Compound, Space group, System, Method, Emission linewidth at 300 K for electron capture by the 0 charge state [eV]
BaHgSe2, Pmc2_1, "lithium on the mercury site, Wyck. 2b, frac. coords. 0.5 0.14 0.51", r2SCAN+rVV10 with HSE06 band edges, 0.35